DFT results

| formula | space group | case | method | remark | result |
|---|---|---|---|---|---|
| Pt3Si on 3C-SiC(110) | - | - | r2SCAN with HSE06 band edges | this method failed its lab check | Schottky barrier height for electrons 0.56 eV; Schottky barrier height for holes 1.67 eV |
| film of Ir(111) on AlN(10−10) | - | - | r2SCAN+rVV10 with HSE06 band edges | - | Schottky barrier height for electrons 3.47 eV |
| BaNiZrS3 | Cmcm | (001) surface, ending in S over Zr | r²SCAN | - | electron work function 4.72 eV |
| Nb3Ru3Ge2Si | P31m | - | r²SCAN | - | average interband contribution to Im(ε) in the 800–2500 nm range 41 |